crystal & space group & functional & remark & result \\
\hline
B2 lanthanum antimonide & - & DFT-PBEsol & - & unit cell volume 59.47 Å³; number of atoms in the cell 2; volume per atom 29.73 Å³ \\
manganese tungstate & P$\bar{1}$ & DFT-HSE06 & not the ground state & volume of the unit cell (12 atoms) 139.3 Å³; volume per atom 11.60 Å³ \\
GaPtBa & P4/nmm & SevenNet-l3i5 (machine-learned potential) & - & unit cell volume 152.0 Å³; number of atoms in the cell 6 \\
HfV$_{2}$CN$_{2}$ & P3m1 & vdW-DF-cx & - & conventional cell volume (Z = 1) 58.72 Å³ \\
CsNaPbF6 & P312 & r2SCAN+rVV10 & - & unit-cell volume 186.8 Å³; number of formula units Z 1 \\
Si3GeO8 & P3 & rigid-ion Morse (force field) & - & cell volume V 211.3 Å³; number of atoms in the cell 12 \\
phosphorus trifluoride & Ama2 & r2SCAN+D3(BJ) & doubtful: two programs disagree under rev-vdW-DF2 & volume of the conventional unit cell 260.6 Å³; number of formula units Z 4 \\
Eu2LaPd4Zn4 & Immm & PBE+U & - & unit cell volume 459.8 Å³; number of formula units Z 2 \\
GeSi3 & R3m & DFT (LDA) & - & volume of the unit cell (hexagonal axes, 12 atoms) 240.8 Å³ \\
NiFeB$_{2}$ & Pmn2$_{1}$ & MACE-MPA-0 (machine-learned potential) & doubtful: it relaxed to a cell whose proportions differ from the given one's by over 8% & volume of the conventional unit cell 63.29 Å³; number of formula units Z 2 \\
Na4AgBr5 & R-3m & optB86b-vdW & - & unit cell volume (hexagonal axes) 772.5 Å³; number of formula units Z 3; volume per atom 25.75 Å³ \\
Na2ZnSiTe4 & I-4 & DFT-r2SCAN & - & unit-cell volume (Z = 2) 525.7 Å³; volume per atom 32.86 Å³ \\
cubic barium titanate & Pm$\bar{3}$m & DFT-PBE & - & unit-cell volume 64.93 Å³; number of atoms in the cell 5 \\
BaSr2O3 & Immm & DFT-HSE06 & - & unit cell volume 221.5 Å³; number of atoms in the cell 12 \\
Ni$_{4}$Pt$_{2}$PdCoGe$_{2}$Si$_{2}$ & I4mm & MACE-MPA-0 (machine-learned potential) & - & volume of the conventional unit cell 311.9 Å³; number of formula units Z 2; volume per atom 13.00 Å³ \\
CrMo$_{8}$W$_{2}$ & C2/m & MACE-MPA-0 (machine-learned potential) & - & unit cell volume 339.6 Å³; number of formula units Z 2 \\